According to r²SCAN+DMFT at 600 K with a fixed double counting, paramagnetic, with an assumed rate for phonons, CsFe2As2 (I4/mmm) (double counting: fixed, bands: r2scan, kelvin: 600) has a dc resistivity ρ at T = 600 K (DMFT) of 332 uOhm cm.